{"compound": "LiHg2BSe4", "space_group": "#82", "method": "optB88-vdW", "cell volume V [Å³]": 383.0, "number of atoms in the cell": 16}
{"compound": "caledonite Pb5Cu2(CO3)(SO4)3(OH)6", "method": "r2SCAN+U+rVV10", "volume of the unit cell (Z = 2) [Å³]": 921.9, "volume per atom [Å³]": 12.13}
{"compound": "alpha-Sn", "space_group": "Fd-3m", "method": "GFN1-xTB (tight binding)", "cell volume [Å³]": 275.4, "number of atoms in the cell": 8, "volume per atom [Å³]": 34.43}
{"compound": "C14H12F4At2N2", "space_group": "#14", "method": "HSE06+D3", "unit cell volume (68 atoms) [Å³]": 828.8}
{"compound": "Bi2O2Se", "space_group": "I4/mmm", "method": "r2SCAN+rVV10", "volume of the conventional unit cell [Å³]": 184.0, "number of formula units Z": 2}
{"compound": "Cs6GaSb3", "space_group": "P21/m", "method": "r2SCAN+rVV10", "unit cell volume (20 atoms) [Å³]": 865.6}
{"compound": "Ca3Bi2Ge3O12", "space_group": "#230", "method": "r2SCAN", "volume of the conventional unit cell [Å³]": 2186, "number of atoms in the cell": 160}
{"compound": "NiAs-type SnCu", "method": "PET-MAD-S 1.6 (machine-learned potential)", "volume of the conventional unit cell [Å³]": 74.73, "number of atoms in the cell": 4}
{"compound": "D019 Mg0.25Cd0.75", "method": "r2SCAN", "unit cell volume (8 atoms) [Å³]": 167.6, "volume per atom [Å³]": 20.95}
{"compound": "BaP2N4", "space_group": "#46", "method": "r2SCAN", "unit cell volume (28 atoms) [Å³]": 373.0}
{"compound": "intermetallic MgYZn2Ga", "space_group": "#119", "method": "r2SCAN+SOC", "volume of the unit cell (10 atoms) [Å³]": 191.3}
{"compound": "ThAsTe2", "space_group": "#63", "method": "r2SCAN+rVV10", "volume of the conventional unit cell [Å³]": 459.5, "number of formula units Z": 4}